Formula & Symmetry & System & Functional & Remark & Result \\
\hline
Ti$_{4}$ScLuLi$_{8}$Te$_{13}$ & No. 156 & - & r2SCAN & the magnetic order is undecided & maximum local magnetic moment 1.15 μB; μ_0M_s 0.07 T; unsigned degree of spin polarisation at E$_{F}$ 99 %; energy by which FM order is favored over the best competing order 0.0 meV per magnetic atom \\
Sr$_{5}$SeS$_{4}$ & No. 12 & F$_{Se}$ center, growth conditions most conducive to defect formation & r²SCAN+rVV10 with HSE06 band edges & further charges may be stable & formation energy for E$_{F}$ in the middle of the band gap -0.34 eV \\
Be$_{2}$CaGe$_{2}$ & No. 129 & - & r2SCAN & - & bulk modulus 80 GPa \\
AlLaF$_{6}$ & No. 225 & - & SevenNet-l3i5 (machine-learned potential) & - & bulk modulus 80 GPa \\